Simulation summary

## monoclinic Al8P3As4Sb in No. 6
PBEsol results
unit-cell volume (16 atoms): 361.9 Å³

## trigonal Na3HF2 in No. 164
PBEsol results
cell volume (Z = 1): 76.57 Å³